{"formula": "MnY2SbO7", "sg": "No. 74", "xc": "r2SCAN+U", "Mn-site μ_spin magnitude (incl. SOC) [μB]": 3.42, "total spin moment M_spin with spin–orbit coupling (SOC) [μB per formula unit]": 4.00}
{"formula": "LiCeSb2", "sg": "P4/nmm", "xc": "r2SCAN+rVV10", "Ce-site μ_spin magnitude (incl. SOC) [μB]": 0.81, "total spin moment M_spin with spin–orbit coupling (SOC) [μB per formula unit]": 0.74}
{"formula": "PtIr2Fe3", "sg": "No. 123", "xc": "DFT-r2SCAN", "Fe-site μ_spin magnitude (incl. SOC) [μB]": 3.24}
{"formula": "Zr2TiPtN", "sg": "P4/mmm", "xc": "DFT-r2SCAN", "Ti-site μ_spin magnitude (incl. SOC) [μB]": 0.33, "total spin moment M_spin with spin–orbit coupling (SOC) [μB per formula unit]": 0.70}